Computed values

CaPd5C3 (space group P-3, no. 147) / DFT (r2SCAN) / cell volume V (72 atoms) 1014 Å³ / volume per atom 14.09 Å³
Sr2CuGe2 (space group C2/m, no. 12) / DFT (r2SCAN) / volume of the conventional unit cell (Z = 4) 507.4 Å³ / volume per atom 25.37 Å³
GeSi3 (space group P3m1, no. 156) / SevenNet-l3i5 (machine-learned potential) / unit cell volume 84.94 Å³ / number of formula units Z 1
CdP2 (space group I4122, no. 98) / DFT (r2SCAN) / unit cell volume (Z = 4) 268.6 Å³